La6P4SeS (space group C2/m) by AM05 => near-Fermi-level density of states (DOS, window half-width ≈ 0.4 eV) 0.309 states/eV per atom
NiCu2Al2 (space group R3m), neutral Al-on-Cu antisite (next to 3 Al, 6 Cu and 3 Ni), 35-atom cell by LDA => near-Fermi-level density of states (DOS, window half-width ≈ 0.4 eV) 0.468 states/eV per atom